Pmmn RuB2(001) on a P212121 BaGeO3(001) substrate by r²SCAN+rVV10 => shortest film–substrate distance 2.20 Å, potential step due to the interface dipole 2.17 eV
CsRbFeI4 (P-1) by r²SCAN+U+rVV10 => mean atomic volume 44.0 Å3/atom
MoAu2PtO6 (C2/c, monoclinic) by r2SCAN meta-GGA => magnetic moment per atom 0.00 μB per atom
Al6GaZn5 (P2/m, monoclinic) by r2SCAN meta-GGA => Im ε_inter at ħω = 3 eV 9.6, Im ε_inter at ħω = 5 eV 1.3